Simulation summary

compound & space group & case & functional & remark & result & expt. \\
\hline
V(110) on top of Ti$_{2}$N(101) & - & - & r²SCAN+rVV10 & - & work of separation (WoS) 3.99 J m⁻²; W$_{adh}$ (upper limit 2 × metal surface energy) 3.99 J m⁻²; equilibrium contact angle 68.7 degrees; interfacial distance 1.70 Å & - \\
SrCaAu$_{2}$Sb$_{2}$ & P$\bar{3}$m1, trigonal & - & hybrid DFT (HSE06) & - & calculated energy gap 0.00 eV & - \\
YbSbI$_{6}$ & C2, monoclinic & - & r²SCAN+rVV10 & - & electric field gradient V$_{zz}$ at Sb -1.20 ×10²¹ V/m²; quadrupole asymmetry parameter for antimony 0.36; magnitude of the Sb quadrupole coupling constant 15.7 MHz; highest-frequency Sb NQR line 4.60 MHz & - \\
kyanite-type Al2GeO5 & P-1 & Sb on Ge's site, site 2i at 0.21 0.7 0.07 & r²SCAN with HSE06 band edges & - & number of unpaired electrons per defect of charge +1 0.00; number of unpaired electrons per defect of charge 0 1; number of unpaired electrons per defect of charge -1 0.00 & - \\
cubic antiperovskite Ca$_{3}$GeO & - & O-site F & hybrid DFT (HSE06) & further charges may be stable & (0/+) CTL above the VBM 0.49 eV; (0/+) CTL below the CBM 0.00 eV & - \\
CaZnTi$_{2}$O$_{6}$ & C2/c, monoclinic & - & DFT (r2SCAN) & - & hole Fröhlich coupling constant 4.78; stabilisation energy of the hole polaron 364 meV; mean polar LO phonon energy 69 meV & - \\
Ba$_{3}$Cr$_{2}$O$_{8}$ & Cc, monoclinic & - & r²SCAN+U & - & net magnetization 0.15 μ_B/atom & - \\
Ho$_{6}$CoBi$_{2}$ & P$\bar{6}$2m, hexagonal & - & DFT (r2SCAN) & - & bulk modulus K 62 GPa & - \\
MnPt$_{2}$Se$_{6}$ & C2/m, monoclinic & - & r²SCAN+rVV10 & - & barrier height for layer gliding 2.18 meV/Å^2 & - \\
ZrFeIrIn & F$\bar{4}$3m, cubic & - & DFT (r2SCAN) & - & Fe-projected spin moment magnitude from a calculation with spin-orbit coupling 2.75 Bohr magnetons & - \\
Sr$_{3}$Fe$_{2}$RuO$_{9}$ & P$\bar{3}$m1, trigonal & - & r²SCAN+U & - & closest Fe–O contact distance 1.93 Å; closest Ru–O contact distance 1.94 Å; closest Sr–O contact distance 2.74 Å & - \\
gupeiite (Fe$_{3}$Si) & - & ferromagnetic & rev-vdW-DF2 & - & calculated energy gap 0.00 eV & Fe3Si (Fm-3m): band gap = 0 eV (metallic, no gap) \\